First-principles data

compound  space group  method  result
BaCa2Mg2Sn2  R-3m  r²SCAN  Mg–Sn nearest-neighbor distance 2.99 Å; Ca–Mg nearest-neighbor distance 3.14 Å; Ba–Sn nearest-neighbor distance 3.76 Å
Mg2NiIr  Fm-3m  r²SCAN  Mg–Ir nearest-neighbor distance 2.64 Å; Mg–Ni nearest-neighbor distance 2.64 Å
RbNa2SbBr6  R3  r2SCAN+rVV10  Sb–Br nearest-neighbor distance 2.77 Å; Na–Br nearest-neighbor distance 2.88 Å; Rb–Br nearest-neighbor distance 3.31 Å
NaBeZnAs2  C2/m  r²SCAN  Be–As nearest-neighbor distance 2.27 Å; Zn–As nearest-neighbor distance 2.46 Å; Na–As nearest-neighbor distance 2.98 Å
Fe3Am(BO3)4  C2  r2SCAN+U  B–O nearest-neighbor distance 1.36 Å; Fe–O nearest-neighbor distance 1.95 Å; Am–O nearest-neighbor distance 2.36 Å
NbRhPt2  P4/mmm  r²SCAN  Nb–Rh nearest-neighbor distance 2.76 Å; shortest Pt–Pt bond length 2.76 Å
Ba3IrIn  P21/c  r²SCAN  shortest Ir–Ir bond length 2.51 Å; Ir–In nearest-neighbor distance 2.74 Å; Ba–Ir nearest-neighbor distance 2.90 Å; Ba–In nearest-neighbor distance 3.55 Å
ZrTaC  Pmmn  r²SCAN  Ta–C nearest-neighbor distance 2.17 Å; Zr–C nearest-neighbor distance 2.29 Å